[DFT-r2SCAN] monoclinic Nb3Co4Al5 [Pm]: conventional cell volume = 166.1 Å³, number of atoms in the cell = 12, volume per atom = 13.84 Å³
[r2SCAN+D4] monoclinic I2O5 (diiodine pentoxide) [P21]: cell volume = 229.7 Å³, number of atoms in the cell = 14
[DFT-r2SCAN] cubic TaV3Pt4Al4 [P-43m]: cell volume V = 205.8 Å³, number of formula units Z = 1
[DFT-r2SCAN] orthorhombic Tl2CdF4 [Pbam]: conventional cell volume (14 atoms) = 261.8 Å³
[SCAN] tetragonal FeAlPb [I4mm]: cell volume = 112.9 Å³, number of atoms in the cell = 6
[DFT-r2SCAN] wurtzite CuCl [P63mc]: cell volume (4 atoms) = 76.85 Å³
[CHGNet 0.3.0 (machine-learned potential)] cubic Li3Bi [Fm-3m]: volume of the unit cell (16 atoms) = 315.4 Å³, volume per atom = 19.71 Å³
[r2SCAN+rVV10] hexagonal CsScO2 [P63/mmc]: unit cell volume (8 atoms) = 127.4 Å³
[DFT (LDA)] BiSbTe3 [R3m]: unit cell volume (hexagonal axes) = 483.7 Å³, number of formula units Z = 3
[MACE-MPA-0 (machine-learned potential)] tetragonal CaNiSn3 [I4mm]: conventional cell volume = 245.3 Å³, number of formula units Z = 2, volume per atom = 24.53 Å³
[DFT-r2SCAN] Ti3NbAl2 [P-3m1]: volume of the unit cell (Z = 1) = 99.30 Å³
[DFT-PBE] Ti8O [P-3m1]: unit-cell volume = 141.6 Å³, number of atoms in the cell = 9, volume per atom = 15.73 Å³
[DFT-PBEsol] orthorhombic YAgTi2O6 [Pmn21]: unit cell volume (20 atoms) = 221.3 Å³
[rev-vdW-DF2] ScB2N3 [P3m1]: unit-cell volume = 110.9 Å³, number of atoms in the cell = 12
[DFT-PBEsol] orthorhombic MgZn2O3 [Imm2]: unit cell volume = 141.7 Å³, number of atoms in the cell = 12
[DFT-PBEsol] tetragonal Ca2RhAgN [P4/mmm]: cell volume (5 atoms) = 93.23 Å³